[HSE06] θ-alumina, Hf-vacancy pair (Hf_Al–v_Al) (remark: v_Al(-3) may not be converged): pairing energy (isolated defects minus complex) for Fermi energy at mid-gap = 1.65 eV, pairing energy (isolated defects minus complex) for Fermi energy at the conduction band edge = -0.01 eV
[r2SCAN] cubic zinc telluride, P-vacancy pair (P_Te–v_Te) (remark: P_Te–v_Te can rearrange into a lower defect; v_Te can rearrange into a lower defect): pairing energy (isolated defects minus complex) for (P_Te-v_Te)• from P_Te′ + v_Te•• = 0.67 eV
[HSE06] tetragonal germanium dioxide, vacancy-H pair (v_Ge–Hᵢ) (remark: v_Ge–H_i can rearrange into a lower defect; v_Ge(-4) may not be converged; v_Ge can rearrange into a lower defect): pairing energy (isolated defects minus complex) for (v_Ge-Hᵢ)′′′ from v_Ge′′′′ + Hᵢ• = 3.46 eV
[r2SCAN] 4H-silicon carbide, Si-N pair (Si_C–Nᵢ) (remark: Si_C–N_i(+3) can rearrange into a lower defect; Si_C–N_i can rearrange into a lower defect; N_i can rearrange into a lower defect): pairing energy (isolated defects minus complex) for (Si_C-Nᵢ)••• from Si_C• + Nᵢ•• = 2.67 eV
[PBE0] monoclinic IGZO [P2/m, No. 10], Sn-vacancy pair (Sn_In–v_O), ordered alloy phase: pairing energy (isolated defects minus complex) for (Sn_In-v_O)••• from Sn_In• + v_O•• = -0.83 eV, pairing energy (isolated defects minus complex) for (Sn_In-v_O)• from Sn_In• + v_O× = -0.05 eV
[HSE06] monoclinic ZrO2 [P21/c], F on O's site next to Mg on Zr's site: pairing energy (isolated defects minus complex) for Fermi energy at mid-gap = 0.90 eV, pairing energy (isolated defects minus complex) for Fermi energy at the conduction band edge = 0.76 eV, pairing energy (isolated defects minus complex) for neutral defects = 4.01 eV
[HSE06] wurtzite ZnO [P63mc], Ga on Zn's site next to interstitial H: pairing energy (isolated defects minus complex) for Fermi energy at the valence band edge = -0.53 eV, pairing energy (isolated defects minus complex) for Fermi energy at mid-gap = -0.53 eV, pairing energy (isolated defects minus complex) for Fermi energy at the conduction band edge = -0.53 eV, pairing energy (isolated defects minus complex) for neutral defects = -0.53 eV
[HSE06] β-gallium oxide [C2/m, No. 12], Zr-Zr pair (Zr_Ga–Zr_Ga): pairing energy (isolated defects minus complex) for Fermi level at the host's own trapped hole's level = -0.26 eV, pairing energy (isolated defects minus complex) for Fermi energy at mid-gap = -0.26 eV, pairing energy (isolated defects minus complex) for Fermi energy at the conduction band edge = -0.26 eV, pairing energy (isolated defects minus complex) for neutral defects = -0.26 eV
[PBE0] alpha-quartz silica [P3₂21, No. 154], B-Ge pair (B_Si–Ge_Si): pairing energy (isolated defects minus complex) for (B_Si-Ge_Si)× from B_Si× + Ge_Si× = 0.10 eV
[HSE06] HfSiO4 [I41/amd], N on O's site next to a vacancy of O (remark: the host may rearrange around N_O–v_O(+7); N_O–v_O(+7) may not be converged; N_O(+5) may not be converged; the host may rearrange around N_O(+5)): pairing energy (isolated defects minus complex) for (N_O-v_O)••••••• from N_O••••• + v_O•• = -2.10 eV
[r2SCAN] bixbyite yttrium oxide, F-vacancy pair (F_O–v_Y) (remark: the host may rearrange around F_O–v_Y(+1)): pairing energy (isolated defects minus complex) for (F_O-v_Y)• from F_O• + v_Y× = 0.90 eV
[HSE06] cassiterite (tin dioxide), Ta-Zn pair (Ta_Sn–Zn_Sn): pairing energy (isolated defects minus complex) for (Ta_Sn-Zn_Sn)• from Ta_Sn• + Zn_Sn× = 0.50 eV, pairing energy (isolated defects minus complex) for (Ta_Sn-Zn_Sn)× from Ta_Sn• + Zn_Sn′ = 1.05 eV, pairing energy (isolated defects minus complex) for (Ta_Sn-Zn_Sn)′ from Ta_Sn• + Zn_Sn′′ = 1.39 eV